DFT results

r²SCAN+rVV10 with HSE06 band edges gives Cl at the S position (Cl_S) in GdFeO3-type barium zirconium trisulfide (4c position, (x, y, z) = (0.5, 0.25, 0.56), growth chemical potentials minimizing the defect's E_form) a formation energy with Fermi level in mid gap of -0.49 eV.

r²SCAN+rVV10 with HSE06 band edges gives H in an interstitial position (H_i) in Tb7RhI12 in R-3, #148 (growth conditions most conducive to defect formation) (remark: further charges may be stable) a formation energy with Fermi level in mid gap of 0.52 eV.

r²SCAN+rVV10 with HSE06 band edges predicts that As at the Se position (As_Se) in sphalerite-type cadmium(II) selenide (growth conditions most conducive to defect formation) has a formation energy with Fermi level in mid gap of 0.93 eV.

r²SCAN with HSE06 band edges predicts that a native La interstitial (La_i) in La2TiO5 in Pnma, #62 (growth conditions most conducive to defect formation) (remark: further charges may be stable) has a formation energy with Fermi level in mid gap of -1.41 eV.

r²SCAN with HSE06 band edges gives C on O's site in Ba3(VO)2(PO4)4 in P-1 (site 2i at 0.05 0.48 0.13, in equilibrium with the phases into which the crystal would decompose) (remark: further charges may be stable) a formation energy with Fermi level in mid gap of 4.88 eV.

r²SCAN with HSE06 band edges gives Li in an interstitial position (Li_i) in lanthanum(III) selenite (La2(SeO3)3) in Pnma, #62 (growth conditions most conducive to defect formation) (remark: further charges may be stable) a formation energy with Fermi level in mid gap of 0.40 eV.

r²SCAN+rVV10 with HSE06 band edges predicts that a Cd vacancy (V_Cd) in CdIn2GeAs4 in I-42m, #121 (growth conditions most conducive to defect formation) (remark: further charges may be stable) has a formation energy with Fermi level in mid gap of 1.96 eV.

r²SCAN with HSE06 band edges predicts that Ce at the La position (Ce_La) in La6MoO12 in R-3, #148 (growth conditions most conducive to defect formation) (remark: further charges may be stable) has a formation energy with Fermi level in mid gap of -0.70 eV.

r²SCAN with HSE06 band edges predicts that vanadium at the Cd position in Cd4OS3 in Pmn21, #31 (2a (0, 0.82, 0.45), allowed μi giving the lowest defect ΔHf) (remark: further charges may be stable) has a formation energy with Fermi level in mid gap of 1.39 eV.

r²SCAN with HSE06 band edges predicts that Dy at the Mg position (Dy_Mg) in Mg2Mo3O8 in P63mc, #186 (Wyckoff position 2b at (1/3, 2/3, 0.39), growth conditions that minimize the defect formation energy) (remark: further charges may be stable) has a formation energy with Fermi level in mid gap of 0.27 eV.

r²SCAN+rVV10 with HSE06 band edges predicts that Si at the Al position (Si_Al) in AgAlTeSe in I212121, #24 (growth conditions most conducive to defect formation) has a formation energy with Fermi level in mid gap of 0.63 eV.

r²SCAN+rVV10 with HSE06 band edges gives F on Se's site in Cd2TeSe in P-4m2 (in the growth that favours it most) a formation energy with Fermi level in mid gap of 0.88 eV.

r²SCAN+rVV10 with HSE06 band edges predicts that Zr at the La position (Zr_La) in La3CuSnSe7 in P63, #173 (growth conditions most conducive to defect formation) has a formation energy with Fermi level in mid gap of 1.25 eV.

r²SCAN+rVV10 with HSE06 band edges predicts that Sn at the In position (Sn_In) in Ag2InAlTe4 in I-4, #82 (growth conditions most conducive to defect formation) has a formation energy with Fermi level in mid gap of 0.69 eV.

r²SCAN+rVV10 with HSE06 band edges gives Rb on the Cd site (Rb_Cd) in rubidium cadmium trichloride (RbCdCl3) in Pnma, #62 (growth conditions most conducive to defect formation) (remark: further charges may be stable) a formation energy with Fermi level in mid gap of 0.98 eV.

r²SCAN+rVV10 with HSE06 band edges gives P at the Se position (P_Se) in TeSe in P1, #1 (1a (0.73, 0.77, 0.84), allowed μi giving the lowest defect ΔHf) (remark: further charges may be stable) a formation energy with Fermi level in mid gap of 0.70 eV.